YTi4Mn2 (space group I4/mmm), double counting: fixed, bands: r2scan, kelvin: 600 | r²SCAN+DMFT at 600 K with a fixed double counting | DMFT magnetic-ion character of the band-edge states (lesser of the two edge values, 0 if there is no gap or a broad band defines it): 0.00 %
Ti₂FeRh₂Sn₂ (space group P4̄m2, tetragonal), double counting: fixed, bands: pbesol, kelvin: 600 | PBEsol+DMFT at 600 K with a fixed double counting | DMFT magnetic-ion character of the band-edge states (lesser of the two edge values, 0 if there is no gap or a broad band defines it): 0.00 %